Calculated properties

[r2SCAN+rVV10 with HSE06 band edges] monolayer α-In2Se3 (tetrahedral In down) on Fe(100) (remark: the sheet didn't stay whole; this method failed a lab check: a barrier's change between two contacts, against spectra): n-type Schottky barrier height = 0.481 eV, p-type Schottky barrier height = 1.06 eV